Calculated properties

formula	space group	system	theory	remark	result
intermetallic Pt5Zn4Ga	P4/mmm	-	r²SCAN	-	electrons per atom (filled shells, Ga 4p) 2.3; band centre from the Fermi level (filled shells, Ga 4p) -5.45 eV
TiWRuC (titanium tungsten ruthenium carbide)	P-6m2	-	PBEsol	-	formation energy -0.38 eV/atom
Mg2ZnN2 (magnesium zinc nitride)	C2/m	-	HSE06	-	calculated smallest direct gap 1.719 eV
intermetallic YRhAgZn	F-43m	-	PBEsol+SOC	-	density of states within about 0.2 eV of the Fermi level 0.578 states/eV per atom; mean Fermi velocity 5.476 10⁵ m/s
melt-quenched amorphous Al2O3-K2O-SiO2-SrO (26.4 mol% SiO2, 20.7 mol% K2O and 8.3 mol% SrO, balance Al2O3)	-	-	r²SCAN+rVV10	a learned potential made the glass	density 2.59 g/cm³
Rb2CuTaSe4	Fddd	(001) surface	the study of adsorption in HSE06+D4 (starting from r²SCAN+rVV10's structures)	-	adsorption energy of H by HSE06+D4 1.47 eV
Sm4Ge3S12	R3c	at 300 K	r²SCAN	-	frequency below which heat is carried (50%) 39 cm-1; frequency below which heat is carried (90%) 128 cm-1
PdCrTe4 (palladium chromium telluride)	P2/m	-	r²SCAN+rVV10	-	states at Fermi level with spin-orbit coupling 0.28 per eV per atom
Ba4 Mn1 O12 Sb3	Im-3m	-	HSE06	-	sizes of the largest moments within atomic spheres (Mn) 4.22 μB
Sr2UMoO6 (strontium uranium molybdenum oxide)	P21/c	-	r²SCAN+U	-	sizes of spin moments (with spin-orbit coupling, U) 0.91 μB; sizes of spin moments (with spin-orbit coupling, Mo) 1.71 μB; net spin moment (with spin-orbit coupling) 3.94 μB per formula unit
intermetallic HfRhPdSn	F-43m	-	PBEsol	-	volume 17.0 Å³/atom
Li6ZnO4 (lithium zinc oxide)	P42/nmc	for T = 300 K	r²SCAN	-	frequency below which heat is carried (50%) 84 cm-1; frequency below which heat is carried (90%) 307 cm-1
RbAgCdS2 (rubidium silver cadmium sulfide)	P2/c	-	OFR2	-	calculated band gap 1.90 eV
Nb2VC2 (niobium vanadium carbide)	C2/m	(001) face, d_slab = 16.5 Å	HSE06	-	calculated band gap 0.00 eV
Ca2BeP2	Ibam	-	r²SCAN+rVV10	-	bulk modulus 67 GPa
C13H10Br2N2O	P21212	-	HSE06	-	calculated band gap 4.52 eV
Cl1 La4 P3	Cmmm	-	r²SCAN+rVV10	-	formation energy -1.96 eV/atom
trigonal BaSb2O6(10-12)/hexagonal CuScO2(11-20)	-	-	r²SCAN+rVV10 with HSE06 band edges	-	valence offset (film less substrate) -3.09 eV; conduction offset (film less substrate) -1.88 eV
La2NiAl4Ge2 (lanthanum nickel aluminum germanide)	I4/mmm	(100) face, d_slab = 8.5 Å	r²SCAN	-	mean distance to the nearest neighbour 2.651 Å; distance between the film's outermost nuclei 6.681 Å; shortest distance between two atoms 2.325 Å
Cl1 In1 S2 Sn1	Pnma	-	r²SCAN+rVV10	-	volume 25.1 Å³/atom
ErYO2(CN2)	P3m1	-	r²SCAN shifted to the HSE06 gap	-	refractive index at long wavelengths 1.94; electronic permittivity 3.78; refractive index at 589 nm 1.98; birefringence at long wavelengths 0.326; birefringence at 589 nm 0.356; Abbe number 38
Co5Si (cobalt silicide)	Amm2	-	HSE06	-	largest spin moment on one atom 2.087 μB
As1 Ca2 I1	R-3m	for T = 600 K	r²SCAN+rVV10	-	lattice thermal conductivity 1.2 W/(m K); isotopically pure lattice thermal conductivity 1.2 W/(m K); lattice thermal conductivity in 100 nm grains 1.0 W/(m K); lattice thermal diffusivity 0.86 mm²/s; isochoric heat capacity 1.35 MJ/(m³ K); heat capacity weighted anharmonic linewidth percent of frequency 4.7
ScAlN2 (scandium aluminum nitride)	R-3m	-	r²SCAN	-	volume 9.8 Å³/atom
PrPt3B	P4mm	-	r²SCAN	-	elastic constant (C11) 257 GPa; elastic constant (C12) 157 GPa; elastic constant (C13) 139 GPa; elastic constant (C33) 260 GPa; elastic constant (C44) 57.7 GPa; elastic constant (C66) 113 GPa
CaTaB4 (calcium tantalum boride)	Pbam	-	r²SCAN	-	volume 11.0 Å³/atom
intermetallic Sc3Ir4Sn	R-3m	-	r²SCAN	-	states at the Fermi level per eV per atom of its element (Sc 3d) 0.14; states at the Fermi level per eV per atom of its element (Ir 5d) 0.50; states at the Fermi level per eV per atom of its element (Sn 5s) 0.047; states at the Fermi level per eV per atom of its element (Sn 5p) 0.21
La1 O9 Sb3	Cmcm	native O interstitial, growth conditions most conducive to defect formation	r²SCAN with HSE06 band edges	-	formation energy with Fermi level at valence band top (charge +1) 1.19 eV; formation energy with Fermi level at valence band top (charge 0) 2.94 eV; formation energy with Fermi level at valence band top (charge -2) 7.91 eV
Rb3NaCr2Cl9 (rubidium sodium chromium chloride)	P-3m1	-	r²SCAN+U+rVV10	-	mean electron effective mass 0.88 m_e
HfZrO4 (hafnium zirconium oxide)	P21/c	n-type conduction	HSE06 + spin-orbit coupling	-	Seebeck coefficient at 300 K (doping 1e+18 per cm³) -578 μV/K; Seebeck coefficient at 300 K (doping 1e+19 per cm³) -384 μV/K; Seebeck coefficient at 300 K (doping 1e+20 per cm³) -215 μV/K; Seebeck coefficient at 300 K (doping 1e+21 per cm³) -108 μV/K
TaMo4Se10	P1	-	r²SCAN+rVV10	-	mean Bader basin volume (Ta) 13.3 Å³; mean Bader basin volume (Mo) 14.0 Å³; mean Bader basin volume (Se) 24.1 Å³
Ni9PdAl2	P4/mmm	-	r²SCAN	-	mean interband ε2 from 800 to 2500 nm 54